Calculated properties

[PET-OMAD-S (machine-learned potential)] gamma-copper(I) iodide (space group F4̄3m): volume of the unit cell (Z = 4) = 211.3 Å³
[PET-MAD-S 1.6 (machine-learned potential)] Al₃In₄P₅As₂ (space group R3m): volume of the unit cell (hexagonal axes) = 1013 Å³, number of formula units Z = 3
[r2SCAN+rVV10] LaKI₄ (space group P2/m): volume of the unit cell = 282.9 Å³, number of atoms in the cell = 6
[r2SCANh] Cd₂HgLi₃Sb₃ (space group I4̄m2): volume of the unit cell (Z = 2) = 445.3 Å³
[r²SCAN] Rb2GaCrI6 (space group P-1): volume of the unit cell = 395.9 Å³, number of formula units Z = 1, volume per atom = 39.59 Å³
[PET-MAD-S 1.6 (machine-learned potential)] SrZnNF (space group P4/nmm): volume of the unit cell = 114.0 Å³, number of formula units Z = 2
[r²SCAN] Hf₄Bi₄BaRb₆O₁₈ (space group P2/m): volume of the unit cell (33 atoms) = 612.5 Å³
[GGA-PBEsol] SnCdPbTe₃ (space group P3m1): volume of the unit cell (Z = 1) = 182.5 Å³, volume per atom = 30.42 Å³
[GGA-PBEsol] ZrHfSi₂Se₈ (space group I4̄): volume of the unit cell (24 atoms) = 516.7 Å³
[r²SCAN] RhZr₂Mg (space group P4mm): volume of the unit cell (Z = 1) = 78.68 Å³
[r²SCAN] Fe₈Zr₂SiGe₃ (space group Amm2) (remark: doubtful): volume of the unit cell = 391.8 Å³, number of atoms in the cell = 28
[HSEsol] PtNi2Ge3 (space group P4/mmm): volume of the unit cell = 79.34 Å³, number of atoms in the cell = 6
[GGA-PBE] SnTiCa₂O₆ (space group Amm2): volume of the unit cell (Z = 2) = 279.0 Å³
[SevenNet-0 (machine-learned potential)] Sc₃YC₂S₂ (space group P3m1): volume of the unit cell (Z = 1) = 130.2 Å³
[GGA-PBEsol] InAl2GaP2Bi2 (space group Amm2): volume of the unit cell = 429.8 Å³, number of formula units Z = 2
[r²SCAN] Rb₂NaCoC₆N₆ (space group P2₁/c): volume of the unit cell (Z = 2) = 574.7 Å³, volume per atom = 17.96 Å³
[GGA-PBE] La₅Sb₃Br (space group P6₃/mcm): volume of the unit cell = 551.0 Å³, number of atoms in the cell = 18
[GGA-PBEsol] wurtzite zinc oxide (space group P6₃mc): volume of the unit cell = 47.43 Å³, number of atoms in the cell = 4
[MACE-MPA-0 (machine-learned potential)] Fe5Pt3Pd2 (space group P4/mmm): volume of the unit cell = 140.7 Å³, number of formula units Z = 1
[r²SCAN] Ag2SnSbSe4 (space group P2/m): volume of the unit cell = 187.3 Å³, number of atoms in the cell = 8
[r²SCAN] pyrite-type platinum diarsenide: volume of the unit cell (Z = 4) = 217.0 Å³
[BEEF-vdW] cubic magnesium germanide: volume of the unit cell = 266.8 Å³, number of atoms in the cell = 12, volume per atom = 22.23 Å³
[r2SCAN+U] TaCoNaO₄ (space group P2₁/c): volume of the unit cell = 626.1 Å³, number of formula units Z = 8
[GGA-PBEsol] IrCa₂Si (space group Amm2): volume of the unit cell = 187.6 Å³, number of atoms in the cell = 8, volume per atom = 23.45 Å³
[r²SCAN] BaAgIn2 (space group Cmcm): volume of the unit cell (16 atoms) = 469.9 Å³
[r²SCAN] AlLa₃C₃ (space group Pmma): volume of the unit cell = 307.9 Å³, number of formula units Z = 2
[r2SCANh] GaNdSb₂ (space group I4̄2d): volume of the unit cell = 853.8 Å³, number of atoms in the cell = 32
[r²SCAN] Pt₂Zr₄N (space group Fd3̄m): volume of the unit cell = 1960 Å³, number of formula units Z = 16
[r²SCAN] NdBaNaSi₃O₉ (space group P2₁2₁2₁): volume of the unit cell (60 atoms) = 825.6 Å³
[vdW-DF-cx] ScLuO3 (space group I4/mcm): volume of the unit cell = 262.3 Å³, number of atoms in the cell = 20
[GGA-PBE] Ir₃PtGeSi₃ (space group Pm): volume of the unit cell (8 atoms) = 120.5 Å³, volume per atom = 15.07 Å³
[HSE] FeZr₂Si₂ (space group C2/m): volume of the unit cell = 316.3 Å³, number of formula units Z = 4